Computed values

compound & space group & case & method & average volume per atom [A^3/atom] \\
\hline
Zn0.625Cd0.375Te & P63mc & random alloy & r²SCAN+rVV10 & 30.4 \\
SrIrO3 & P-1 & - & r2SCAN & 12.6 \\
Zr12InAl3 & P4/mmm & - & r2SCAN & 21.3 \\
Ba3Sr4Ge13 & P21/m & - & r2SCAN & 27.0 \\